First-principles data

In$_2$TeSe$_4$ (C2/m, No. 12) was studied in r²SCAN+rVV10, where its net moment equals 0.00 μB/formula unit.
Within r²SCANh, Ba$_2$CaPoO$_6$ (R$\bar{3}$, No. 148) is found to have a total magnetic moment per formula unit of 0.00 μB.